Calculated properties

When ZrZnGa (Pnma) is calculated with r²SCAN, the mean interband ε2 from 800 to 2500 nm is 24.